Calculated properties

1. tetragonal Ag₃SbO₄ (P4₁22): DFT (r2SCAN) average electronic contribution to the dielectric constant 6.06